formula, symmetry, functional, result
FeCoAlB2, Amm2, r2SCAN with spin–orbit coupling, orbital moment μ_L of Co for spins parallel to the a axis 0.030 μB; Co orbital moment for magnetization along the c axis 0.009 μB
Fr2RbMnO4, Imm2, r2SCAN with spin–orbit coupling, Mn orbital magnetic moment (spin quantization axis along b) -0.021 μB
Ni12CuGe3, P4/mmm, r2SCAN with spin–orbit coupling, Cu orbital moment for magnetization along the c axis 0.006 μB; orbital moment μ_L of Cu for spins parallel to the a axis 0.004 μB
W3MnIr4, I4/mmm, r2SCAN with spin–orbit coupling, Mn orbital moment for magnetization along the c axis 0.051 μB
ScMnNiP2, I-4m2, r2SCAN with spin–orbit coupling, Ni orbital moment for magnetization along the c axis 0.011 μB; orbital moment μ_L of Ni for spins parallel to the a axis 0.003 μB
TiNb3, Fm-3m, r2SCAN with spin–orbit coupling, orbital moment μ_L of Ti for spins parallel to the a axis -0.030 μB
NiRh2Pd2, P-3m1, r2SCAN with spin–orbit coupling, Ni orbital moment for magnetization along the c axis 0.067 μB; Pd orbital moment for magnetization along the c axis 0.028 μB; orbital moment μ_L of Ni for spins parallel to the a axis 0.060 μB
TiTaFeRu, P4mm, r2SCAN with spin–orbit coupling, Ti orbital moment for magnetization along the c axis -0.004 μB; Ta orbital moment for magnetization along the c axis -0.009 μB; Fe orbital moment for magnetization along the c axis 0.041 μB; Ru orbital moment for magnetization along the c axis 0.001 μB
W2FeIr9, P4/mmm, r2SCAN with spin–orbit coupling, orbital moment μ_L of W for spins parallel to the a axis 0.001 μB; W orbital moment for magnetization along the c axis -0.006 μB
Ni14IrPt, Amm2, r2SCAN with spin–orbit coupling, orbital moment μ_L of Ir for spins parallel to the a axis 0.041 μB; orbital moment μ_L of Pt for spins parallel to the a axis 0.043 μB; Ir orbital moment for magnetization along the c axis 0.048 μB; Pt orbital moment for magnetization along the c axis 0.057 μB
MnGeON, P4/nmm, r2SCAN with spin–orbit coupling, Mn orbital moment for magnetization along the c axis -0.012 μB
MoFeAl2, P4/mmm, r2SCAN with spin–orbit coupling, Mo orbital moment for magnetization along the c axis -0.009 μB
Co2CrGe, Fm-3m, r2SCAN with spin–orbit coupling, orbital moment μ_L of Co for spins parallel to the a axis 0.019 μB; orbital moment μ_L of Cr for spins parallel to the a axis -0.011 μB
CsCl-type VFe, -, r2SCAN with spin–orbit coupling, orbital moment μ_L of V for spins parallel to the a axis -0.024 μB; orbital moment μ_L of Fe for spins parallel to the a axis 0.038 μB
Mg2MnNbN4, P2/m, r2SCAN with spin–orbit coupling, Nb orbital magnetic moment (spin quantization axis along b) -0.002 μB
NbFe2Pt, P4/mmm, r2SCAN with spin–orbit coupling, orbital moment μ_L of Nb for spins parallel to the a axis -0.017 μB
Ta3VFe2, P4/mmm, r2SCAN with spin–orbit coupling, orbital moment μ_L of Fe for spins parallel to the a axis 0.031 μB
CrMn2FeN, P4/mmm, r2SCAN with spin–orbit coupling, orbital moment μ_L of N for spins parallel to the a axis 0.000 μB
Y2CoGa, P4/mmm, r2SCAN with spin–orbit coupling, Co orbital moment for magnetization along the c axis 0.057 μB; orbital moment μ_L of Co for spins parallel to the a axis 0.061 μB
Na2LiCrBr6, R3, r2SCAN with spin–orbit coupling, Cr orbital moment for magnetization along the c axis 0.013 μB; orbital moment μ_L of Cr for spins parallel to the a axis 0.013 μB
Fe3Co, P4/nmm, r2SCAN with spin–orbit coupling, Co orbital moment for magnetization along the c axis 0.060 μB; orbital moment μ_L of Co for spins parallel to the a axis 0.061 μB
TiV3N4, Pm-3m, r2SCAN with spin–orbit coupling, m_orb(V) for M ∥ [111] -0.022 μB; m_orb(V) for M ∥ [1 −1 0] -0.019 μB
VCr2Pt8, Immm, r2SCAN with spin–orbit coupling, Cr orbital moment for magnetization along the c axis 0.065 μB; orbital moment μ_L of Cr for spins parallel to the a axis 0.065 μB
CoPt6Cu, Fm-3m, r2SCAN with spin–orbit coupling, orbital moment μ_L of Co for spins parallel to the a axis 0.063 μB; orbital moment μ_L of Pt for spins parallel to the a axis 0.040 μB; orbital moment μ_L of Cu for spins parallel to the a axis 0.012 μB
MnIr2Te6, C2/m, r2SCAN with spin–orbit coupling, Mn orbital magnetic moment (spin quantization axis along b) 0.071 μB
TiFeNi6, P4/mmm, r2SCAN with spin–orbit coupling, Ti orbital moment for magnetization along the c axis -0.007 μB; orbital moment μ_L of Ti for spins parallel to the a axis -0.005 μB
NiRh3Ga, Cmcm, r2SCAN with spin–orbit coupling, Ni orbital moment for magnetization along the c axis 0.043 μB; orbital moment μ_L of Ni for spins parallel to the a axis 0.047 μB
K2NiMnS4, Fddd, r2SCAN with spin–orbit coupling, Ni orbital magnetic moment (spin quantization axis along b) 0.071 μB
Fe2NiPd6, Fmmm, r2SCAN with spin–orbit coupling, Ni orbital moment for magnetization along the c axis 0.058 μB; orbital moment μ_L of Ni for spins parallel to the a axis 0.055 μB
MnNiP2, Pmc2_1, r2SCAN with spin–orbit coupling, orbital moment μ_L of Ni for spins parallel to the a axis -0.001 μB; Ni orbital magnetic moment (spin quantization axis along b) -0.004 μB
CrRu2Ir5, Fmm2, r2SCAN with spin–orbit coupling, Cr orbital moment for magnetization along the c axis 0.079 μB; orbital moment μ_L of Cr for spins parallel to the a axis 0.054 μB
V2FePt2, C2/m, r2SCAN with spin–orbit coupling, V orbital magnetic moment (spin quantization axis along b) 0.012 μB